We ran DFT (PBEsol) on a single nitrogen impurity atom in V₂Zr₂C₃ in C2/m, no. 12 and found that its solution energy of N on the C site is -3.32 eV, its enthalpy of solution of N substituting for C at the solubility limit is 0.19 eV and its N_C defect relaxation volume ΔV_rel is -1.6 Å³.